Calculated properties

Within r²SCAN, O8P2SrTi (space group No. 15) is found to have an isochoric specific heat at 298 K of 0.606 J/(g K).
Ba2MgS3 (space group No. 62) was studied in r2SCAN+rVV10, where its isochoric specific heat at 298 K equals 0.352 J/(g K).
Within r²SCAN, half-Heusler IrSbZr is found to have an isochoric specific heat at 298 K of 0.175 J/(g K).
Within r2SCAN+rVV10, MgZnSe2 (space group I-42d) is found to have an isochoric specific heat at 298 K of 0.375 J/(g K).
Within r2SCAN+rVV10, Cd3ZnTe4 (space group P-43m) is found to have an isochoric specific heat at 298 K of 0.213 J/(g K).
SrMg5Sb4 (space group P-3m1) was studied in r2SCAN+rVV10, where its isochoric specific heat at 298 K equals 0.340 J/(g K).
Within r2SCAN+rVV10, At2Ti (space group No. 164) is found to have an isochoric specific heat at 298 K of 0.156 J/(g K).
KLa2TaO6 (space group C2/m) was studied in r²SCAN, where its isochoric specific heat at 298 K equals 0.343 J/(g K).
AlCa2CrO5 (space group No. 46) was studied in r2SCAN+U, where its isochoric specific heat at 298 K equals 0.699 J/(g K).
BaPtO3 (space group P63mc) was studied in r²SCAN, where its isochoric specific heat at 298 K equals 0.260 J/(g K).
Mg3N4SrTi (space group No. 8) was studied in r²SCAN, where its isochoric specific heat at 298 K equals 0.635 J/(g K).
As4BaSr2 (space group No. 43) was studied in r2SCAN+rVV10, where its isochoric specific heat at 298 K equals 0.276 J/(g K).